Calculated properties

formula, symmetry, functional, remark, "final-state energy EFS for CH4 dissociation (adjacent fragments, RPBE) [eV]"
cubic Th-Al compound ThAl2(311), Fd-3m, RPBE, "on (311), nearest to Al and Th", 0.19